According to r2SCAN+rVV10, the cubic AlAs(110)/cubic antiperovskite Ca3PN(110) interface has an interfacial work of separation of 0.90 J/m², a shortest interatomic distance across the interface of 1.80 Å and an interface dipole of 2.14 eV.
According to r2SCAN+rVV10, Fm-3m Cu(100) on P63mc ZnS(10-10), fit 3 (remark: this method failed a lab check: work of separation) has an interfacial work of separation of 1.34 J/m².
According to r2SCAN+rVV10, the cubic BaO(100)/tetragonal AlInP2(100) [zincblende (110)] interface has an interfacial work of separation of 1.01 J/m², a shortest interatomic distance across the interface of 1.77 Å and an interface dipole of -2.97 eV.
At the r2SCAN+rVV10 level, the cubic InAs(110)/trigonal CaMg2Bi2(0001) interface shows an interfacial work of separation of 0.72 J/m² and a shortest interatomic distance across the interface of 2.56 Å.